First-principles data

Formula  Space group  Case  Method  Density of states N(E) averaged over approximately EF ± 0.2 eV [states/eV per atom]
InAl3N3P  Amm2  on the lattice of GaAl3N3P  r²SCAN  0.070
Ta8Ge  I4/mmm  on the lattice of Ta8Sn  HSE  0.715